Ta3As2O10F [R3, No. 146] was studied in r²SCAN+rVV10, where its total magnetic moment equals 0.00 μB per formula unit.
Within r²SCAN+U, manganese(III) fluoride [C2/c, No. 15] is found to have a total magnetic moment of 4.0 μB per formula unit.
Be4ZnO5 [I-4, No. 82] was studied in r2SCAN, where its total magnetic moment equals 0.00 μB per formula unit.
CsUAuSe3 [Cmcm] was studied in r²SCAN+SOC, where its total magnetic moment equals 1.93 μB per formula unit.
Within r2SCAN, GaMg2CuS4 [I-42m, No. 121] is found to have a total magnetic moment of 0.00 μB per formula unit.
Within r²SCAN+rVV10, MgInAlS4 [I-4] is found to have a total magnetic moment of 0.00 μB per formula unit.
TiAgRb2F6 [Fm-3m, No. 225] was studied in PBEsol (remark: another spin order may be lower), where its total magnetic moment equals 0.99 μB per formula unit.
Within PBE, CrCoB [Fmmm] is found to have a total magnetic moment of 0.94 μB per formula unit.
VHfSe2Te2 [P-3m1, No. 164] was studied in PBEsol+SOC (remark: another spin order may be lower), where its total magnetic moment equals 1.23 μB per formula unit.
Within r²SCAN+U, barium iron molybdate [Immm, No. 71] is found to have a total magnetic moment of 0.00 μB per formula unit.
Pt3Rb2Se4 [R-3m, No. 166] was studied in r²SCAN+rVV10, where its total magnetic moment equals 0.00 μB per formula unit.
Within r2SCAN, VBaTlO4 [Pnma, No. 62] is found to have a total magnetic moment of 0.00 μB per formula unit.